DFT results

DFT-LDA run on ZnBeCaGe2 (No. 129) finished: unit cell volume (10 atoms) = 162.3 Å³
r²SCAN+rVV10 run on MnGeOSe (P4/nmm) finished: unit cell volume (8 atoms) = 168.6 Å³
SevenNet-l3i5 (machine-learned potential) run on Hg4BeSe3Te2 (No. 44) finished: unit cell volume (Z = 2) = 601.7 Å³
PW91 run on AuLi2 (No. 160) finished: unit cell volume (hexagonal axes, 9 atoms) = 157.6 Å³
SevenNet-l3i5 (machine-learned potential) run on Ge7S2SeTe4 (No. 160) finished: unit cell volume (hexagonal axes) = 1077 Å³, number of atoms in the cell = 42
SevenNet-l3i5 (machine-learned potential) run on Hf3BSe3 (No. 11) finished: unit cell volume (14 atoms) = 280.5 Å³
r2SCAN meta-GGA run on BeB2Se4 (No. 121) finished: unit cell volume = 236.3 Å³, number of atoms in the cell = 14
r2SCAN meta-GGA run on BiFeF4 (P4/nnc) finished: unit cell volume = 422.6 Å³, number of atoms in the cell = 24
DFT (PBEsol) run on SnCuNd3S7 (No. 173) finished: unit cell volume (Z = 2) = 521.3 Å³
GFN1-xTB (tight binding) run on Al2PAs (R3m) finished: unit cell volume (hexagonal axes) = 257.4 Å³, number of formula units Z = 3, volume per atom = 21.45 Å³
r2SCAN meta-GGA run on Ag4CdCa (No. 216) finished: unit cell volume (Z = 4) = 488.8 Å³, volume per atom = 20.36 Å³
r2SCAN meta-GGA run on Co22Lu6P (No. 225) finished: unit cell volume = 1568 Å³, number of formula units Z = 4